Computed values

PBE run on Ca4Rh5Pt3 [R-3m] finished: magnetic moment = 0.00 μB/formula unit
r²SCAN+rVV10 run on Mn6GeSi [Pm-3] (remark: doubtful: the run may have ended in a false, metastable or unconverged electronic or spin state; another spin order may be lower) finished: magnetic moment = 10.29 μB/formula unit
r²SCAN+rVV10 run on YRh3Si2 [Imma] finished: magnetic moment = 0.00 μB/formula unit
r²SCAN+rVV10 run on Mg2ZnP2 [P2/m] finished: magnetic moment = 0.00 μB/formula unit